DFT-r2SCAN run on Co1 Ni2 Ti1 (I4/mmm, tetragonal) finished: volume-specific absorption cross-section σ_abs/V of a small sphere in H₂O (400–700 nm) = 7.5 μm²/μm³, volume-specific absorption cross-section σ_abs/V of a small sphere in H₂O (700–1350 nm) = 3.1 μm²/μm³
DFT-r2SCAN run on Ca4IrIn (C2/c) finished: volume-specific absorption cross-section σ_abs/V of a small sphere in H₂O (400–700 nm) = 31 μm²/μm³, volume-specific absorption cross-section σ_abs/V of a small sphere in H₂O (700–1350 nm) = 6.3 μm²/μm³
DFT-r2SCAN run on LaYIrZn (F-43m) finished: volume-specific absorption cross-section σ_abs/V of a small sphere in H₂O (400–700 nm) = 17 μm²/μm³, volume-specific absorption cross-section σ_abs/V of a small sphere in H₂O (700–1350 nm) = 7.7 μm²/μm³
r²SCAN+U run on NiPtO2 (R-3m) finished: volume-specific absorption cross-section σ_abs/V of a small sphere in H₂O (400–700 nm) = 32 μm²/μm³, volume-specific absorption cross-section σ_abs/V of a small sphere in H₂O (700–1350 nm) = 11 μm²/μm³
DFT-r2SCAN run on Rh3PtGa2 (Pmc21) finished: volume-specific absorption cross-section σ_abs/V of a small sphere in H₂O (400–700 nm) = 15 μm²/μm³, volume-specific absorption cross-section σ_abs/V of a small sphere in H₂O (700–1350 nm) = 3.5 μm²/μm³
DFT-r2SCAN run on V7Al (Cmmm) finished: volume-specific absorption cross-section σ_abs/V of a small sphere in H₂O (400–700 nm) = 11 μm²/μm³, volume-specific absorption cross-section σ_abs/V of a small sphere in H₂O (700–1350 nm) = 4.0 μm²/μm³
DFT-r2SCAN run on Sn1 Y4 Zn3 (R-3m, rhombohedral) finished: volume-specific absorption cross-section σ_abs/V of a small sphere in H₂O (400–700 nm) = 14 μm²/μm³, volume-specific absorption cross-section σ_abs/V of a small sphere in H₂O (700–1350 nm) = 4.5 μm²/μm³
DFT-r2SCAN run on Hf2 Sc2 Zr5 (C2/m, monoclinic) finished: volume-specific absorption cross-section σ_abs/V of a small sphere in H₂O (400–700 nm) = 18 μm²/μm³, volume-specific absorption cross-section σ_abs/V of a small sphere in H₂O (700–1350 nm) = 4.9 μm²/μm³
DFT-r2SCAN run on Au3 Co1 Y4 (P4/mmm, tetragonal) finished: volume-specific absorption cross-section σ_abs/V of a small sphere in H₂O (400–700 nm) = 24 μm²/μm³, volume-specific absorption cross-section σ_abs/V of a small sphere in H₂O (700–1350 nm) = 8.4 μm²/μm³
DFT-r2SCAN run on Cu1 Sb2 Yb1 (P4/nmm, tetragonal) finished: volume-specific absorption cross-section σ_abs/V of a small sphere in H₂O (400–700 nm) = 21 μm²/μm³, volume-specific absorption cross-section σ_abs/V of a small sphere in H₂O (700–1350 nm) = 6.0 μm²/μm³
DFT-r2SCAN run on In2 Ir1 Rh1 (P4/mmm, tetragonal) finished: volume-specific absorption cross-section σ_abs/V of a small sphere in H₂O (400–700 nm) = 17 μm²/μm³, volume-specific absorption cross-section σ_abs/V of a small sphere in H₂O (700–1350 nm) = 6.8 μm²/μm³
r²SCAN+rVV10 run on Ir1 La2 Te1 (R-3m, rhombohedral) finished: volume-specific absorption cross-section σ_abs/V of a small sphere in H₂O (400–700 nm) = 7.9 μm²/μm³, volume-specific absorption cross-section σ_abs/V of a small sphere in H₂O (700–1350 nm) = 7.0 μm²/μm³
r²SCAN+U run on Ag1 F6 Ni3 O2 (P-3m1, trigonal) finished: volume-specific absorption cross-section σ_abs/V of a small sphere in H₂O (400–700 nm) = 24 μm²/μm³, volume-specific absorption cross-section σ_abs/V of a small sphere in H₂O (700–1350 nm) = 11 μm²/μm³
DFT-r2SCAN run on Al3 Ni2 Pt1 Zr3 (P-62m, hexagonal) finished: volume-specific absorption cross-section σ_abs/V of a small sphere in H₂O (400–700 nm) = 14 μm²/μm³, volume-specific absorption cross-section σ_abs/V of a small sphere in H₂O (700–1350 nm) = 4.8 μm²/μm³
DFT-r2SCAN run on Ag9 Ca3 In2 (Immm, orthorhombic) finished: volume-specific absorption cross-section σ_abs/V of a small sphere in H₂O (400–700 nm) = 28 μm²/μm³, volume-specific absorption cross-section σ_abs/V of a small sphere in H₂O (700–1350 nm) = 2.8 μm²/μm³
DFT-r2SCAN run on Ca2MgPd2Ga5 (P4/mbm) finished: volume-specific absorption cross-section σ_abs/V of a small sphere in H₂O (400–700 nm) = 18 μm²/μm³, volume-specific absorption cross-section σ_abs/V of a small sphere in H₂O (700–1350 nm) = 3.8 μm²/μm³
DFT-r2SCAN run on Cu3 Ni1 Sr2 (Fmmm, orthorhombic) finished: volume-specific absorption cross-section σ_abs/V of a small sphere in H₂O (400–700 nm) = 20 μm²/μm³, volume-specific absorption cross-section σ_abs/V of a small sphere in H₂O (700–1350 nm) = 8.3 μm²/μm³
DFT-r2SCAN run on Ag2 Au4 Pt1 (C2/m, monoclinic) finished: volume-specific absorption cross-section σ_abs/V of a small sphere in H₂O (400–700 nm) = 24 μm²/μm³, volume-specific absorption cross-section σ_abs/V of a small sphere in H₂O (700–1350 nm) = 4.0 μm²/μm³
DFT-r2SCAN run on Au3 Pd1 Zn4 (Pmma, orthorhombic) finished: volume-specific absorption cross-section σ_abs/V of a small sphere in H₂O (400–700 nm) = 26 μm²/μm³, volume-specific absorption cross-section σ_abs/V of a small sphere in H₂O (700–1350 nm) = 0.87 μm²/μm³
r²SCAN+U run on Ba1 Co2 Gd1 O5 (P4/mmm, tetragonal) finished: volume-specific absorption cross-section σ_abs/V of a small sphere in H₂O (400–700 nm) = 6.1 μm²/μm³, volume-specific absorption cross-section σ_abs/V of a small sphere in H₂O (700–1350 nm) = 16 μm²/μm³
DFT-r2SCAN run on PdAuZnAl (F-43m) finished: volume-specific absorption cross-section σ_abs/V of a small sphere in H₂O (400–700 nm) = 29 μm²/μm³, volume-specific absorption cross-section σ_abs/V of a small sphere in H₂O (700–1350 nm) = 0.75 μm²/μm³
DFT-r2SCAN run on Ge2 Mg1 Y2 (P4/mbm, tetragonal) finished: volume-specific absorption cross-section σ_abs/V of a small sphere in H₂O (400–700 nm) = 11 μm²/μm³, volume-specific absorption cross-section σ_abs/V of a small sphere in H₂O (700–1350 nm) = 5.0 μm²/μm³
DFT-r2SCAN run on Ca1 Ga2 Sr2 (R-3m, rhombohedral) finished: volume-specific absorption cross-section σ_abs/V of a small sphere in H₂O (400–700 nm) = 21 μm²/μm³, volume-specific absorption cross-section σ_abs/V of a small sphere in H₂O (700–1350 nm) = 5.1 μm²/μm³
DFT-r2SCAN run on Ge3 Mo1 Ni12 (P4/mmm, tetragonal) finished: volume-specific absorption cross-section σ_abs/V of a small sphere in H₂O (400–700 nm) = 13 μm²/μm³, volume-specific absorption cross-section σ_abs/V of a small sphere in H₂O (700–1350 nm) = 2.5 μm²/μm³
DFT-r2SCAN run on Ag2 Sn1 (I4/mmm, tetragonal) finished: volume-specific absorption cross-section σ_abs/V of a small sphere in H₂O (400–700 nm) = 13 μm²/μm³, volume-specific absorption cross-section σ_abs/V of a small sphere in H₂O (700–1350 nm) = 4.3 μm²/μm³
DFT-r2SCAN run on Ba1 In2 Sc1 (P4/mmm, tetragonal) finished: volume-specific absorption cross-section σ_abs/V of a small sphere in H₂O (400–700 nm) = 19 μm²/μm³, volume-specific absorption cross-section σ_abs/V of a small sphere in H₂O (700–1350 nm) = 5.6 μm²/μm³
DFT-r2SCAN run on In1 Pd1 Zn2 (P6_3/mmc, hexagonal) finished: volume-specific absorption cross-section σ_abs/V of a small sphere in H₂O (400–700 nm) = 11 μm²/μm³, volume-specific absorption cross-section σ_abs/V of a small sphere in H₂O (700–1350 nm) = 5.7 μm²/μm³
DFT-r2SCAN run on Cu4 Mg2 Y1 (I4/mmm, tetragonal) finished: volume-specific absorption cross-section σ_abs/V of a small sphere in H₂O (400–700 nm) = 19 μm²/μm³, volume-specific absorption cross-section σ_abs/V of a small sphere in H₂O (700–1350 nm) = 3.7 μm²/μm³
DFT-r2SCAN run on Au4 Ga1 Mg2 Sn1 (R-3m, rhombohedral) finished: volume-specific absorption cross-section σ_abs/V of a small sphere in H₂O (400–700 nm) = 8.3 μm²/μm³, volume-specific absorption cross-section σ_abs/V of a small sphere in H₂O (700–1350 nm) = 2.2 μm²/μm³
DFT-r2SCAN run on Pd5 Si1 (Cmcm, orthorhombic) finished: volume-specific absorption cross-section σ_abs/V of a small sphere in H₂O (400–700 nm) = 19 μm²/μm³, volume-specific absorption cross-section σ_abs/V of a small sphere in H₂O (700–1350 nm) = 4.3 μm²/μm³
DFT-r2SCAN run on La3Ru2Zn9 (Immm) finished: volume-specific absorption cross-section σ_abs/V of a small sphere in H₂O (400–700 nm) = 18 μm²/μm³, volume-specific absorption cross-section σ_abs/V of a small sphere in H₂O (700–1350 nm) = 4.3 μm²/μm³
DFT-r2SCAN run on Nb1 Ta6 (R-3, rhombohedral) finished: volume-specific absorption cross-section σ_abs/V of a small sphere in H₂O (400–700 nm) = 18 μm²/μm³, volume-specific absorption cross-section σ_abs/V of a small sphere in H₂O (700–1350 nm) = 3.7 μm²/μm³